According to r2SCAN, rhombohedral Tm$_{6}$UO$_{12}$ (R$\bar{3}$, No. 148) has a bulk over shear modulus of 2.38, a longitudinal sound speed of 5.11 km/s, a transverse sound speed of 2.65 km/s, a mean sound speed of 2.97 km/s, a Debye temperature of 372 K and a minimum lattice thermal conductivity of 1.0 W/(m K).
At the r2SCAN level, monoclinic Ti$_{4}$PSe$_{5}$ (C2/m, No. 12) (remark: metallic, and in good metals electrons carry most of the heat) shows a bulk over shear modulus of 1.46, a longitudinal sound speed of 5.07 km/s, a transverse sound speed of 3.03 km/s, a mean sound speed of 3.36 km/s, a Debye temperature of 369 K and a minimum lattice thermal conductivity of 0.84 W/(m K).
At the r2SCAN level, monoclinic Sc$_{2}$Hf$_{2}$N$_{3}$ (C2/m, No. 12) (remark: metallic, and in good metals electrons carry most of the heat) shows a bulk over shear modulus of 1.45, a longitudinal sound speed of 6.45 km/s, a transverse sound speed of 3.87 km/s, a mean sound speed of 4.28 km/s, a Debye temperature of 539 K and a minimum lattice thermal conductivity of 1.4 W/(m K).
At the r2SCAN level, monoclinic Cu$_{2}$ZrSe$_{2}$S (C2/m, No. 12) shows a bulk over shear modulus of 2.29, a longitudinal sound speed of 3.97 km/s, a transverse sound speed of 2.08 km/s, a mean sound speed of 2.33 km/s, a Debye temperature of 253 K and a minimum lattice thermal conductivity of 0.60 W/(m K).
According to r2SCAN, CaCuO2 (P4/mmm) has a bulk over shear modulus of 1.83, a longitudinal sound speed of 6.99 km/s, a transverse sound speed of 3.93 km/s, a mean sound speed of 4.38 km/s, a Debye temperature of 575 K and a minimum lattice thermal conductivity of 1.6 W/(m K).
At the r2SCAN+rVV10 level, CdInPS (R3m) shows a bulk over shear modulus of 2.65, a longitudinal sound speed of 4.58 km/s, a transverse sound speed of 2.29 km/s, a mean sound speed of 2.57 km/s, a Debye temperature of 261 K and a minimum lattice thermal conductivity of 0.59 W/(m K).
According to r2SCAN, tolovkite (IrSbS) (P213) has a bulk over shear modulus of 1.56, a longitudinal sound speed of 5.23 km/s, a transverse sound speed of 3.07 km/s, a mean sound speed of 3.41 km/s, a Debye temperature of 382 K and a minimum lattice thermal conductivity of 0.90 W/(m K).
At the r2SCAN+rVV10 level, orthorhombic Cs$_{2}$CuCl$_{4}$ (caesium tetrachlorocuprate) (Pnma, No. 62) shows a bulk over shear modulus of 2.68, a longitudinal sound speed of 2.66 km/s, a transverse sound speed of 1.33 km/s, a mean sound speed of 1.49 km/s, a Debye temperature of 140 K and a minimum lattice thermal conductivity of 0.30 W/(m K).
At the r2SCAN+U level, triclinic MgV$_{5}$O$_{10}$ (P1, No. 1) shows a bulk over shear modulus of 1.96, a longitudinal sound speed of 7.74 km/s, a transverse sound speed of 4.27 km/s, a mean sound speed of 4.75 km/s, a Debye temperature of 638 K and a minimum lattice thermal conductivity of 1.8 W/(m K).
At the r2SCAN level, tetragonal Nb$_{2}$RuPt (P4/mmm, No. 123) (remark: metallic, and in good metals electrons carry most of the heat) shows a bulk over shear modulus of 2.65, a longitudinal sound speed of 5.44 km/s, a transverse sound speed of 2.73 km/s, a mean sound speed of 3.06 km/s, a Debye temperature of 362 K and a minimum lattice thermal conductivity of 0.96 W/(m K).
At the r2SCAN+U level, rhombohedral Mg$_{2}$FeAsO$_{6}$ (R3, No. 146) shows a bulk over shear modulus of 1.85, a longitudinal sound speed of 8.29 km/s, a transverse sound speed of 4.65 km/s, a mean sound speed of 5.17 km/s, a Debye temperature of 720 K and a minimum lattice thermal conductivity of 2.1 W/(m K).
According to r2SCAN+rVV10, triclinic PdAu$_{2}$F$_{6}$ (P$\bar{1}$, No. 2) has a bulk over shear modulus of 3.05, a longitudinal sound speed of 3.00 km/s, a transverse sound speed of 1.43 km/s, a mean sound speed of 1.61 km/s, a Debye temperature of 199 K and a minimum lattice thermal conductivity of 0.56 W/(m K).
According to r2SCAN, TaMnP (Pnma) (remark: metallic, and in good metals electrons carry most of the heat) has a bulk over shear modulus of 1.60, a longitudinal sound speed of 5.74 km/s, a transverse sound speed of 3.35 km/s, a mean sound speed of 3.72 km/s, a Debye temperature of 468 K and a minimum lattice thermal conductivity of 1.2 W/(m K).
According to r2SCAN, tetragonal CaY$_{5}$Mg$_{4}$ (P4/mmm, No. 123) (remark: metallic, and in good metals electrons carry most of the heat) has a bulk over shear modulus of 1.60, a longitudinal sound speed of 4.66 km/s, a transverse sound speed of 2.72 km/s, a mean sound speed of 3.02 km/s, a Debye temperature of 290 K and a minimum lattice thermal conductivity of 0.59 W/(m K).
At the r2SCAN level, trigonal Ba$_{2}$InSn$_{6}$ (P$\bar{3}$m1, No. 164) (remark: metallic, and in good metals electrons carry most of the heat) shows a bulk over shear modulus of 2.32, a longitudinal sound speed of 3.08 km/s, a transverse sound speed of 1.61 km/s, a mean sound speed of 1.80 km/s, a Debye temperature of 171 K and a minimum lattice thermal conductivity of 0.35 W/(m K).
At the r2SCAN+rVV10 level, orthorhombic BaTm$_{2}$S$_{4}$ (Pnma, No. 62) shows a bulk over shear modulus of 1.82, a longitudinal sound speed of 4.59 km/s, a transverse sound speed of 2.58 km/s, a mean sound speed of 2.87 km/s, a Debye temperature of 294 K and a minimum lattice thermal conductivity of 0.64 W/(m K).
According to r2SCAN, Mg3Ir3Ga2B (P-62m) (remark: metallic, and in good metals electrons carry most of the heat) has a bulk over shear modulus of 2.20, a longitudinal sound speed of 4.80 km/s, a transverse sound speed of 2.55 km/s, a mean sound speed of 2.85 km/s, a Debye temperature of 353 K and a minimum lattice thermal conductivity of 0.95 W/(m K).
At the r2SCAN level, tetragonal YIr$_{2}$In$_{7}$ (I4/mmm, No. 139) (remark: metallic, and in good metals electrons carry most of the heat) shows a bulk over shear modulus of 2.26, a longitudinal sound speed of 3.86 km/s, a transverse sound speed of 2.04 km/s, a mean sound speed of 2.28 km/s, a Debye temperature of 240 K and a minimum lattice thermal conductivity of 0.55 W/(m K).
At the r2SCAN level, Hf3ZrC2Te2 (P3m1) (remark: metallic, and in good metals electrons carry most of the heat) shows a bulk over shear modulus of 1.45, a longitudinal sound speed of 5.18 km/s, a transverse sound speed of 3.10 km/s, a mean sound speed of 3.43 km/s, a Debye temperature of 392 K and a minimum lattice thermal conductivity of 0.93 W/(m K).
According to r2SCAN, tetragonal MnAgZn (P4/nmm, No. 129) (remark: metallic, and in good metals electrons carry most of the heat) has a bulk over shear modulus of 3.11, a longitudinal sound speed of 4.03 km/s, a transverse sound speed of 1.91 km/s, a mean sound speed of 2.15 km/s, a Debye temperature of 258 K and a minimum lattice thermal conductivity of 0.71 W/(m K).
At the r2SCAN level, YCoS3 (Pnma) shows a bulk over shear modulus of 1.86, a longitudinal sound speed of 6.02 km/s, a transverse sound speed of 3.37 km/s, a mean sound speed of 3.75 km/s, a Debye temperature of 434 K and a minimum lattice thermal conductivity of 1.1 W/(m K).
According to r2SCAN, tetragonal ZrTaAl$_{6}$ (P4/mmm, No. 123) (remark: metallic, and in good metals electrons carry most of the heat) has a bulk over shear modulus of 1.18, a longitudinal sound speed of 6.98 km/s, a transverse sound speed of 4.40 km/s, a mean sound speed of 4.84 km/s, a Debye temperature of 566 K and a minimum lattice thermal conductivity of 1.4 W/(m K).
According to r2SCAN, PdCu4Zn4 (I4/mmm) (remark: metallic, and in good metals electrons carry most of the heat) has a bulk over shear modulus of 3.40, a longitudinal sound speed of 4.66 km/s, a transverse sound speed of 2.14 km/s, a mean sound speed of 2.42 km/s, a Debye temperature of 308 K and a minimum lattice thermal conductivity of 0.91 W/(m K).
According to r2SCAN, monoclinic Na$_{3}$P$_{3}$O$_{6}$N$_{3}$H$_{3}$·H$_{2}$O (C2, No. 5) has a bulk over shear modulus of 1.88, a longitudinal sound speed of 5.36 km/s, a transverse sound speed of 2.99 km/s, a mean sound speed of 3.33 km/s, a Debye temperature of 452 K and a minimum lattice thermal conductivity of 1.3 W/(m K).